Simulation summary

Compound & Symmetry & Theory & Remark & Result \\
\hline
FeMnNb & No. 74 & HSE06 & - & volume of the conventional unit cell 150.3 Å³; number of atoms in the cell 12 \\
HgMg$_2$N$_2$ & No. 12 & r²SCAN+rVV10 & - & unit-cell volume (20 atoms) 293.0 Å³ \\
Al$_2$RhRu$_2$Ti & No. 99 & r2SCAN & - & unit cell volume (6 atoms) 82.09 Å³ \\
ZnC2O4·2H2O & C2/c & r²SCAN+rVV10 & - & volume of the unit cell (52 atoms) 463.3 Å³ \\
Sn$_2$ZrHfBa$_4$O$_{12}$ & No. 139 & PBE & - & conventional cell volume 593.0 Å³; number of formula units Z 2 \\
elpasolite YLiCs$_2$Cl$_6$ & - & PBE & - & cell volume (40 atoms) 1195 Å³ \\
SrLa2CuAg5 & Amm2 & PET-OMAD-S (machine-learned potential) & doubtful: it relaxed to a cell whose proportions differ from the given one's by over 8% & unit-cell volume 418.1 Å³; number of atoms in the cell 18 \\
Al$_2$PAs & No. 166 & PBEsol & - & unit cell volume (hexagonal axes) 407.7 Å³; number of formula units Z 6 \\
ZnLa$_2$SiO$_6$ & No. 2 & PBEsol & - & unit cell volume 279.0 Å³; number of formula units Z 2 \\
Pb3Si & R3m & PBE & - & cell volume (hexagonal axes) 447.5 Å³; number of formula units Z 3 \\
rocksalt CdS & - & PBE & - & unit-cell volume 166.8 Å³; number of formula units Z 4; volume per atom 20.85 Å³ \\
Ge$_2$S$_3$ & No. 12 & r²SCAN+rVV10 & - & unit cell volume 192.3 Å³; number of formula units Z 2 \\
Ni$_3$Zr$_2$Si$_4$ & No. 64 & r2SCAN & - & unit cell volume (36 atoms) 486.7 Å³ \\
CsCl-type CdCa & - & r2SCAN & - & volume of the unit cell 55.72 Å³; number of formula units Z 1 \\
TaSrNa$_5$P$_4$ & No. 9 & r2SCAN & - & unit cell volume 1100 Å³; number of atoms in the cell 44 \\
YGa2 & Fd-3m & BEEF-vdW & - & volume of the unit cell 478.2 Å³; number of atoms in the cell 24 \\
In$_5$C$_3$P & No. 186 & r2SCAN & - & conventional cell volume 337.1 Å³; number of formula units Z 2; volume per atom 18.73 Å³ \\
Y2Th4SnSe12 & P-31m & r²SCAN+rVV10 & - & conventional cell volume 610.9 Å³; number of formula units Z 1 \\
AlGaCu$_2$Te$_4$ & No. 82 & HSEsol & - & unit cell volume 428.0 Å³; number of formula units Z 2 \\
Al$_6$Ni$_4$RuIr & No. 107 & HSE06 & - & cell volume 295.5 Å³; number of formula units Z 2; volume per atom 12.31 Å³ \\
Cu$_4$Ni & No. 87 & LDA & - & unit cell volume 106.3 Å³; number of formula units Z 2 \\
GeSnO3 & Pm-3m & MACE-MPA-0 (machine-learned potential) & - & volume of the unit cell (Z = 1) 66.24 Å³; volume per atom 13.25 Å³ \\
tetradymite (Bi$_2$Te$_2$S) & - & PBEsol+D3(BJ) & - & cell volume (hexagonal axes, 15 atoms) 442.3 Å³ \\
Sr5Rh14B10 & Fmmm & r2SCAN & - & volume of the unit cell (116 atoms) 1596 Å³; volume per atom 13.76 Å³ \\
CoWP & Pnma & CHGNet 0.3.0 (machine-learned potential) & doubtful: it relaxed to a cell whose proportions differ from the given one's by over 8% & unit cell volume 147.0 Å³; number of atoms in the cell 12; volume per atom 12.25 Å³ \\
Zn$_3$Au$_2$Sr$_2$Si$_3$ & No. 5 & vdW-DF & - & conventional cell volume 436.2 Å³; number of atoms in the cell 20 \\
MgSnO2 & P4mm & rev-vdW-DF2 & - & unit cell volume (Z = 1) 71.83 Å³; volume per atom 17.96 Å³ \\
SnGe$_3$S$_4$ & No. 8 & LDA & - & volume of the unit cell 322.8 Å³; number of atoms in the cell 16; volume per atom 20.17 Å³ \\
Zn$_2$La$_4$O & No. 139 & MACE-MPA-0 (machine-learned potential) & - & unit-cell volume 375.7 Å³; number of atoms in the cell 14 \\
Ga$_3$RhCa$_3$ & No. 44 & r2SCAN & - & unit-cell volume 337.0 Å³; number of formula units Z 2; volume per atom 24.07 Å³ \\
D019 Al$_3$Y & No. 194 & PBE & - & cell volume V 158.1 Å³; number of formula units Z 2 \\
VNa$_5$O$_4$ & No. 59 & PBE+U & - & conventional cell volume (Z = 2) 300.8 Å³; volume per atom 15.04 Å³ \\